First-principles data

When InAlSn$_4$N$_2$ (No. 187) is calculated with SevenNet-0 (machine-learned potential), the unit cell volume is 172.7 Å³ and the number of formula units Z is 1.
When TaNb$_2$WO$_8$ (No. 2) is calculated with DFT-r2SCAN, the unit cell volume (12 atoms) is 138.8 Å³.
When C$_{15}$H$_{10}$ClFO (No. 2) is calculated with r2SCAN+rVV10, the unit cell volume is 561.1 Å³, the number of atoms in the cell is 56 and the volume per atom is 10.02 Å³.
When anti-K2NiF4-type K$_4$OBr$_2$ is calculated with optPBE-vdW, the unit cell volume is 446.4 Å³ and the number of formula units Z is 2.
When Cs$_2$SrCdI$_6$ (No. 164) is calculated with r2SCAN+rVV10, the unit cell volume (Z = 1) is 451.9 Å³.
We ran DFT-r2SCAN on SrRuSn4 (I4/mcm) and found that its unit cell volume (24 atoms) is 642.2 Å³.
We ran r2SCAN+U on CoTiF$_6$ (No. 148) and found that its unit cell volume (hexagonal axes) is 313.7 Å³ and its number of formula units Z is 3.
When RuP$_4$ (No. 20) is calculated with DFT-HSE06, the unit cell volume (Z = 4) is 305.5 Å³ and the volume per atom is 15.27 Å³.
We ran r2SCAN+U on λ-MnO$_2$ and found that its unit cell volume is 525.6 Å³, its number of atoms in the cell is 48 and its volume per atom is 10.95 Å³.
When Ag$_2$HfBr$_4$Cl$_2$ (No. 12) is calculated with DFT (LDA), the unit cell volume is 455.7 Å³ and the number of formula units Z is 2.
When Zr$_2$CS MAX phase is calculated with DFT-PBEsol, the unit cell volume (Z = 2) is 120.2 Å³ and the volume per atom is 15.03 Å³.
When RuPdNi$_2$Ge$_4$ (No. 6) is calculated with MACE-MPA-0 (machine-learned potential), the unit cell volume is 118.9 Å³, the number of formula units Z is 1 and the volume per atom is 14.87 Å³.
We ran DFT-r2SCAN on OsPt2 (P-3m1) and found that its unit cell volume (Z = 1) is 44.49 Å³.
When ordered Mg$_{0.25}$Cd$_{0.75}$Te (No. 115) is calculated with DFT-PBEsol, the unit cell volume (8 atoms) is 272.0 Å³.
We ran DFT-r2SCAN on Ta$_3$W$_2$In (No. 63) and found that its unit cell volume is 439.0 Å³, its number of formula units Z is 4 and its volume per atom is 18.29 Å³.
We ran DFT-PBE on Al$_4$PAs$_2$Sb (No. 8) and found that its unit cell volume (16 atoms) is 395.2 Å³.
We ran DFT-HSE06 on HfTaPt10 (C2/m) and found that its unit cell volume is 374.6 Å³, its number of atoms in the cell is 24 and its volume per atom is 15.61 Å³.
We ran SevenNet-l3i5 (machine-learned potential) on Y$_2$O$_2$Se (No. 164) and found that its unit cell volume (Z = 1) is 88.35 Å³ and its volume per atom is 17.67 Å³.
We ran DFT-r2SCAN on RuIr (P-6m2) and found that its unit cell volume is 27.80 Å³ and its number of formula units Z is 1.
We ran PET-OMat-S (machine-learned potential) on Ti$_4$Al$_2$CN (No. 164) and found that its unit cell volume (8 atoms) is 109.2 Å³.
We ran DFT-r2SCAN on Mg3Ni2RhIn3 (P-62m) and found that its unit cell volume is 152.9 Å³ and its number of formula units Z is 1.
When BiMg$_2$VO$_6$ (No. 63) is calculated with DFT-r2SCAN, the unit cell volume (Z = 4) is 530.4 Å³.
When Ba$_2$TlReO$_6$ (No. 225) is calculated with SevenNet-0 (machine-learned potential), the unit cell volume (40 atoms) is 703.3 Å³.
When Pb$_3$HgSe$_3$Te (No. 160) is calculated with DFT-PBEsol, the unit cell volume (hexagonal axes) is 671.7 Å³ and the number of formula units Z is 3.